Compound; Space group; Functional; Remark; Magnetic moment [μB per formula unit]
LiMgAs; F-43m; r²SCAN; -; 0.00
Al4FeMnMo6; #107; GGA-PBEsol; another spin order may be lower; 0.71
F9NiTi2; #164; WC; another spin order may be lower; 2.25
As2Ba2Sr; #14; r2SCAN+rVV10; -; 0.00